Calculated properties

Bi2 Ca1 O6 Zr1 (R3)
functional: r2SCAN shifted to the HSE06 gap + SOC
refractive index at 589 nm (across c): 2.39
refractive index at 589 nm (along c): 2.31

C10H10ClCrNO3 (P-1)
functional: r2SCAN+rVV10 shifted to the HSE06 gap
refractive index at 589 nm (at 41° from b): 1.69
refractive index at 589 nm (at 38° from a): 2.01
refractive index at 589 nm (at 13° from c): 2.22

KCuP2Se5 (P21/c)
functional: r2SCAN+rVV10 shifted to the HSE06 gap
refractive index at 589 nm (along b): 2.67
refractive index at 589 nm (at 8° from a): 2.85
refractive index at 589 nm (nearly perpendicular to the ab plane): 2.94

Ba4 Se3 Si2 Te5 (P1)
functional: r2SCAN+rVV10 shifted to the HSE06 gap
refractive index at 589 nm (at 43° from a): 2.63
refractive index at 589 nm (at 47° from b): 2.70
refractive index at 589 nm (along c): 2.80

In3 Sb1 Te6 (P2_1/m)
functional: r2SCAN shifted to the HSE06 gap + SOC
refractive index at 589 nm (along b): 3.72
refractive index at 589 nm (at 25° from a): 4.14
refractive index at 589 nm (at 51° from c): 4.19

F2 O2 Pd1 (P-1)
functional: r2SCAN+rVV10 shifted to the HSE06 gap
refractive index at 589 nm (at 25° from a): 2.06
refractive index at 589 nm (at 43° from b): 3.06
refractive index at 589 nm (at 32° from c): 4.80

Co1 O5 Te2 (Pnma)
functional: r2SCAN+U shifted to the HSE06 gap
refractive index at 589 nm (along a): 2.19
refractive index at 589 nm (along b): 2.25
refractive index at 589 nm (along c): 2.11

CaCN2 (R-3m)
functional: r2SCAN shifted to the HSE06 gap
refractive index at 589 nm (across c): 1.65
refractive index at 589 nm (along c): 2.26

Au2 F8 Pd1 (P2_1/c)
functional: r2SCAN shifted to the HSE06 gap
refractive index at 589 nm (at 3° from a): 1.65
refractive index at 589 nm (nearly perpendicular to the ab plane): 2.02
refractive index at 589 nm (along b): 2.03

P2 Se6 Si1 (R3)
functional: r2SCAN+rVV10 shifted to the HSE06 gap
refractive index at 589 nm (across c): 3.78
refractive index at 589 nm (along c): 2.79

N2 Sr1 (P4_2/mnm)
functional: r2SCAN shifted to the HSE06 gap
refractive index at 589 nm (across c): 4.19
refractive index at 589 nm (along c): 3.16

Na2CeCu2Se4 (C2/m)
functional: r2SCAN shifted to the HSE06 gap
refractive index at 589 nm (nearly perpendicular to the ab plane): 2.80
refractive index at 589 nm (along b): 3.07
refractive index at 589 nm (at 6° from a): 3.95

Ag1 Cu1 O4 Sc2 (P-6m2)
functional: r2SCAN shifted to the HSE06 gap
refractive index at 589 nm (across c): 2.36
refractive index at 589 nm (along c): 2.21

C14H8N4S6 (P-1)
functional: r2SCAN+rVV10 shifted to the HSE06 gap
refractive index at 589 nm (at 38° from b): 1.72
refractive index at 589 nm (at 56° from a): 2.04
refractive index at 589 nm (at 33° from c): 2.30

CdI2-type MgI2 (P-3m1)
functional: r2SCAN shifted to the HSE06 gap + SOC
refractive index at 589 nm (across c): 2.15
refractive index at 589 nm (along c): 2.11

NaPmMgBr6 (P-31c)
functional: r2SCAN+rVV10 shifted to the HSE06 gap
refractive index at 589 nm (across c): 1.88
refractive index at 589 nm (along c): 1.84

Cs2 F8 Hg3 (C2/m)
functional: r2SCAN shifted to the HSE06 gap
refractive index at 589 nm (at 7° from a): 1.56
refractive index at 589 nm (nearly perpendicular to the ab plane): 1.58
refractive index at 589 nm (along b): 1.59

Ag2 Cl4 F2 Os1 (C2/m)
functional: r2SCAN+rVV10 shifted to the HSE06 gap
refractive index at 589 nm (at 22° from c): 1.87
refractive index at 589 nm (at 30° from a): 2.12
refractive index at 589 nm (along b): 2.30

F6 In1 Na1 Si1 (P312)
functional: r2SCAN shifted to the HSE06 gap
refractive index at 589 nm (across c): 1.54
refractive index at 589 nm (along c): 1.52

Au1 Ba2 Br1 O2 (R-3m)
functional: r2SCAN+rVV10 shifted to the HSE06 gap
refractive index at 589 nm (across c): 1.97
refractive index at 589 nm (along c): 1.99

Hf2 N2 O1 (P1)
functional: r2SCAN shifted to the HSE06 gap
refractive index at 589 nm (at 28° from c): 2.56
refractive index at 589 nm (at 47° from a): 2.57
refractive index at 589 nm (at 22° from b): 2.59

B1 Mg3 N3 (P4/mmm)
functional: r2SCAN shifted to the HSE06 gap
refractive index at 589 nm (across c): 2.08
refractive index at 589 nm (along c): 2.40

Br2 Hg1 Pb1 (R-3m)
functional: r2SCAN shifted to the HSE06 gap + SOC
refractive index at 589 nm (across c): 2.63
refractive index at 589 nm (along c): 2.66

Ac1 Br1 La2 O4 (P4/mmm)
functional: r2SCAN shifted to the HSE06 gap
refractive index at 589 nm (across c): 2.06
refractive index at 589 nm (along c): 1.96